Calculated properties

Calculations on a Sb atom occupying a Pb lattice site in rhombohedral octalithium plumbate (Li8PbO6) [R-3] (in the growth that favours it most) with r2SCAN with HSE06 band edges (remark: further charges may be stable) yield a ΔEf(q = +1) with the Fermi energy at the VBM of -2.19 eV and a ΔEf(q = -1) with the Fermi energy at the VBM of 5.26 eV. Calculations on monoclinic Sc6Ge2AsS3 [C2/m] with r2SCAN meta-GGA (remark: metallic, and in good metals electrons carry most of the heat) yield a K/μ of 1.48, a longitudinal sound velocity of 6.37 km s⁻¹, a transverse wave speed cT of 3.80 km s⁻¹, a mean sound speed of 4.21 km s⁻¹, a ΘD of 466 K and a minimum lattice thermal conductivity κ_min of 1.1 W/m-K. With r2SCAN meta-GGA, we obtain for an Ag atom occupying a Mg lattice site in tetragonal MgY4Ga3 [P4/mmm] (1 in 4) a ΔE_sub of -0.6 eV. Calculations on a Cl atom occupying an O lattice site in orthorhombic ZnWO3F2 [Cmcm] (site 8f at 0 0.16 0.11) with r2SCAN with HSE06 band edges yield a ZPL position for hole capture by a center of charge 0 of 3.83 eV, a relaxation energy for hole capture in charge state 0 of 1.03 eV, a mean energy of the phonons coupled to hole capture by a centre of charge 0 of 88 meV, a classical NMP hole-capture barrier (initial charge state 0) of 1.92 eV, a PL peak position for radiative hole capture by the 0 charge state of 2.81 eV and an emission linewidth at 300 K for hole capture by the 0 charge state of 0.73 eV. With r2SCAN+U, we obtain for trigonal Fe2O(CO3)2 [P321] an occupation n_3d per Fe atom of 5.7, a band center ε_3d − E_VBM of occupied Fe states of -4.89 eV, an occupation n_2p per C atom of 1.4, a band center ε_2p − E_VBM of occupied C states of -5.97 eV, an occupation n_2p per O atom of 4.8 and a band center ε_2p − E_VBM of occupied O states of -3.03 eV. Calculations on LiNbO3-type magnesium titanium trioxide with r2SCAN meta-GGA yield an occupation n_3d per Ti atom of 2.0, a band center ε_3d − E_VBM of occupied Ti states of -2.70 eV, an occupation n_2p per O atom of 5.1 and a band center ε_2p − E_VBM of occupied O states of -1.86 eV. Calculations on FeS [P4/nmm] (+1% uniaxial strain along [100]) with rVV10 yield a lowest optical phonon frequency at Γ (imaginary shown as negative) of 241.1 cm^-1. With r2SCAN+rVV10, we obtain for monoclinic SrPdNpSe3 [P21/m] a mean Sr Bader volume of 19.2 Å^3, a mean Pd Bader volume of 19.4 Å^3, a mean Np Bader volume of 20.6 Å^3 and a mean Se Bader volume of 31.9 Å^3. With r2SCAN meta-GGA, we obtain for tetragonal V3MoRu2 [P4/mmm] an imaginary part of the interband dielectric function at 3 eV of 34 and an imaginary part of the interband dielectric function at 5 eV of 13. Calculations on Cs4ZnGa2SnTe8 [Cc] with r2SCAN meta-GGA yield a r2SCAN-BTE phonon thermal conductivity at 300 K, maximised over all directions of 0.31 W/m-K. Calculations on a (100)-oriented orthorhombic calcium zirconium trioxide surface [Pnma] with r2SCAN meta-GGA yield a r2SCAN molecular adsorption energy of H2 of -0.09 eV. With DFT (PBEsol), we obtain for CsCl-type PdAl (+2.4% biaxial strain in the (001) plane) (remark: doubtful: the k-mesh, or the interpolation on it, may be too coarse; without LO-TO splitting) a highest Γ-point phonon frequency of 229 cm^-1. Calculations on tetragonal Ag2AlBSe4 [I-4] with Boltzmann equation in r2SCAN yield a ratio of coherence conductivity κc to total lattice thermal conductivity κL at 300 K (BTE with the r2SCAN functional) of 22.00 %, a κL,max/κL,min at 300 K (r2SCAN, BTE) of 1.32, a worst-direction phonon thermal conductivity kph at 300 K (Boltzmann transport, r2SCAN) of 0.60 W/m-K, an average phonon linewidth-to-frequency ratio at 300 K from the Boltzmann transport equation with r2SCAN of 4.70 % and an average lattice thermal conductivity at 300 K from the Boltzmann transport equation with r2SCAN of 0.73 W/m-K. With r2SCAN meta-GGA, we obtain for orthorhombic Hf3O3N2 [Cmc21] an average Bader charge of Hf of 2.58 e, an average Bader charge of O of -1.40 e and an average Bader charge of N of -1.77 e. With r2SCAN+rVV10 with HSE06 band edges, we obtain for the orthorhombic OsAs2(010)/cubic GaAs(110) heterointerface a valence-band offset (OsAs2 minus GaAs) of -0.683 eV and a conduction-band offset (OsAs2 minus GaAs) of -0.735 eV. With r2SCAN with spin–orbit coupling, we obtain for TlGeVI6 [P312] a local orbital moment on V for spin quantisation along the c axis of -0.062 μB and a m_orb(V) for M ∥ b of -0.057 μB. Calculations on monoclinic In2S2Se [Cc] with PET-OMat-S (machine-learned potential) yield a Voigt–Reuss–Hill shear modulus of 11.88 GPa, a Young's modulus E in the Hill approximation of 29.14 GPa, a Poisson's ratio from the Hill-averaged bulk and shear moduli of 0.226, a longitudinal wave speed cL in a polycrystal of 2.820 km s⁻¹, a transverse elastic wave velocity in the polycrystal of 1.678 km s⁻¹ and an elastic Debye temperature θD of 179.4 K. With r2SCAN+rVV10 with HSE06 band edges, we obtain for the cubic CdS(110)/hexagonal SrIn2P2(10-10) heterointerface a valence-band offset (CdS minus SrIn2P2) of -2.42 eV and a conduction-band offset (CdS minus SrIn2P2) of -1.32 eV. With r2SCAN+rVV10, we obtain for Na3Ba2PaS6 [C2/m] a principal component of the electric field gradient at the barium site of 6.86 ×10²¹ V/m², a η of the EFG at Ba of 0.42, a magnitude of the Ba quadrupole coupling constant of 39.2 MHz, a highest pure quadrupole resonance frequency of barium of 20.2 MHz, a principal component of the electric field gradient at the protactinium site of -5.30 ×10²¹ V/m² and a η of the EFG at Pa of 0.03. With r2SCAN meta-GGA, we obtain for trigonal ZrAu6Al2 [P-3m1] a formation energy from the elements of -0.3 eV per atom. Calculations on Fm-3m Ag(111) on Fd-3m Mg2GeO4(111) with r2SCAN+rVV10 (remark: this method failed a lab check: work of separation) yield a work of separation (WoS) of 1.47 J/m². With r2SCAN+rVV10 with HSE06 band edges, we obtain for Zr vacancy in Sc3In3ZrSe8 [R-3m] (in the growth that favours it most) (remark: further charges may be stable) a ΔEf(q = 0) with the Fermi energy at the VBM of 2.10 eV, a ΔEf(q = -1) with the Fermi energy at the VBM of 2.10 eV, a ΔEf(q = -2) with the Fermi energy at the VBM of 2.12 eV, a ΔEf(q = -3) with the Fermi energy at the VBM of 2.15 eV and a ΔEf(q = -4) with the Fermi energy at the VBM of 2.21 eV. With r2SCAN meta-GGA, we obtain for cubic RhSi64 [P-43m] a density of states at the Fermi level of 0.11 per eV per atom. Calculations on orthorhombic RhGa2 [Cmcm] with r2SCAN meta-GGA yield a reflectance dip wavelength of 620 nm and a reflectivity at the dip of 45 %.